Calculated properties

## MgZn₂HgSe₄ in Fmm2, No. 42
GGA-PBEsol results
cell volume V: 794.6 Å³
number of formula units Z: 4

## demicheleite-(Cl) (bismuth sulfochloride)
PET-MAD-S 1.6+D3(BJ) (machine-learned potential) results
cell volume V (Z = 4): 309.1 Å³

## Zr₂CSi in R-3m, No. 166
GGA-PBE results
cell volume V (hexagonal axes): 193.9 Å³
number of formula units Z: 3
volume per atom: 16.15 Å³

## Ga₃P₂As in P3m1, No. 156
LDA results
cell volume V (Z = 1): 122.5 Å³

## PdCuAl₂ in Fm-3m, No. 225
AM05 results
cell volume V: 216.8 Å³
number of atoms in the cell: 16

## Zr₂TiPb in P4₂/mmc, No. 131
GGA-PBE results
cell volume V (Z = 2): 173.5 Å³

## KScHf₂O₆ in Amm2, No. 38
GGA-PBEsol results
cell volume V: 273.4 Å³
number of atoms in the cell: 20
volume per atom: 13.67 Å³

## OsSi₄Sb₄ in P1, No. 1
GGA-PBEsol results
cell volume V (9 atoms): 203.6 Å³

## La2PtPd in Fm-3m
PET-OMAD-S (machine-learned potential) results
cell volume V: 379.3 Å³
number of formula units Z: 4
volume per atom: 23.71 Å³

## La₇Al in Fm-3m, No. 225
mBEEF results
cell volume V: 1029 Å³
number of atoms in the cell: 32

## ordered Ba₀.₅Ca₀.₅Ni₂Ge in P-6m2, No. 187
r²SCAN results
cell volume V (8 atoms): 151.6 Å³

## Ti₃Co₄Pt in R-3m, No. 166
PET-OMat-S (machine-learned potential) results
cell volume V (hexagonal axes): 310.3 Å³
number of atoms in the cell: 24
volume per atom: 12.93 Å³